Within r2SCAN meta-GGA, Cu2Si [Cmmm, orthorhombic] is found to have a zz component of the Si electric-field-gradient tensor in its principal axis system of 0.18 ×10²¹ V/m² and an EFG asymmetry parameter η at the Si site of 0.94.